NaAlP2S6 in Fdd2; DFT-r2SCAN; volume of the unit cell (Z = 8) 1898 Å³
gallium orthotantalate in #141; AM05; unit cell volume (Z = 4) 266.2 Å³; volume per atom 11.09 Å³
CaI₂·2H₂O in #12; r2SCAN+rVV10; unit-cell volume (18 atoms) 353.0 Å³
Zn₂Ag₂Ba in #139; r2SCAN+SOC; unit cell volume (Z = 2) 231.2 Å³; volume per atom 23.12 Å³
Cu₃Mg₂O₅ in #160; MACE-MPA-0 (machine-learned potential); volume of the conventional unit cell (hexagonal axes, Z = 3) 358.1 Å³
CrZrNbN₃ in #107; DFT-PBE; volume of the conventional unit cell 130.3 Å³; number of atoms in the cell 12
elemental sulfur in #20; MACE-MPA-0+D3(BJ) (machine-learned potential) (remark: doubtful: it relaxed to a cell whose proportions differ from the given one's by over 8%); conventional cell volume (8 atoms) 210.5 Å³
Ni5AuCo2 in I4/mmm; PET-OMat-S (machine-learned potential); unit-cell volume 188.6 Å³; number of atoms in the cell 16; volume per atom 11.79 Å³
Re₂NbSe₂Te₄ in #156; optPBE-vdW; volume of the unit cell (Z = 1) 235.8 Å³
BiPd₂Y₅ in #140; DFT-r2SCAN; unit cell volume (Z = 4) 841.3 Å³
Co₂Fe₃ in #69; PET-OMat-S (machine-learned potential); volume of the conventional unit cell 228.7 Å³; number of atoms in the cell 20; volume per atom 11.44 Å³
Fe₇Mn in #229; PET-OMat-S (machine-learned potential); volume of the conventional unit cell (Z = 2) 181.0 Å³
ZnPbGeO₄ in #9; DFT-r2SCAN; unit cell volume (28 atoms) 426.4 Å³
Li3Bi in P63/mmc; DFT-PBEsol; volume of the unit cell (8 atoms) 166.4 Å³
Pb2CGe in R3m; DFT-r2SCAN; cell volume V (hexagonal axes) 302.3 Å³; number of atoms in the cell 12
NbLi₂H₆ in #189; DFT-r2SCAN; cell volume V (Z = 1) 66.42 Å³
K2TeI4 in I4/mmm; AM05; unit cell volume (14 atoms) 654.6 Å³
InAl₃Ga₄Sb₈ in #156; DFT-PBE; unit cell volume 494.4 Å³; number of formula units Z 1
TiHfSi₈C₁₀ in #8; GFN1-xTB (tight binding); volume of the unit cell 469.6 Å³; number of atoms in the cell 40
ZnAg in #227; DFT-r2SCAN; volume of the conventional unit cell (16 atoms) 252.2 Å³
Ge₂N₂O in #36; DFT-PBEsol; unit cell volume 279.4 Å³; number of atoms in the cell 20
CsLaS2 in P63/mmc; r2SCAN+rVV10; unit cell volume (8 atoms) 257.6 Å³
BiSCl in Pnma; optB86b-vdW; cell volume (Z = 4) 321.7 Å³; volume per atom 26.81 Å³
ZnCu₂SiTe₄ in #25; r2SCAN+rVV10; cell volume (Z = 1) 210.4 Å³